First-principles data

Crystal	Symmetry	Method	Result
YInSeS	P6̄m2, #187	r²SCAN+rVV10	energy above hull 73 meV/atom; cohesive energy 4.75 eV/atom; density 4.92 g/cm³
NaCdPuCl₆ (sodium cadmium plutonium chloride)	P3̄1c, #163	r²SCAN+rVV10	energy above hull 43 meV/atom; cohesive energy 3.59 eV/atom; density 4.07 g/cm³; formation energy with spin-orbit coupling -2.016 eV/atom
NbHTe₂	R3m, #160	r²SCAN+rVV10	energy above hull 0.0 meV/atom; cohesive energy 4.09 eV/atom; density 7.04 g/cm³; formation energy with spin-orbit coupling -0.551 eV/atom
W₂MoSe₂S₄	P6̄m2, #187	r²SCAN+rVV10	energy above hull 20 meV/atom; cohesive energy 5.34 eV/atom; density 7.10 g/cm³; formation energy with spin-orbit coupling -0.825 eV/atom